According to r²SCAN, NaZn2AlS4 [I-42m, tetragonal] has a cell volume V (16 atoms) of 337.0 Å³.
At the r²SCAN level, Nd3TmO6 [P3m1, trigonal] shows a cell volume V (10 atoms) of 147.9 Å³.